Simulation summary

Compound	Theory	Valence offset (film less substrate) [eV]	Conduction offset (film less substrate) [eV]
ZrGeTe$_{4}$(010) (Cmc2$_{1}$)/InSb(110) (F$\bar{4}$3m) interface	r²SCAN+rVV10 with HSE06 band edges	0.09	0.64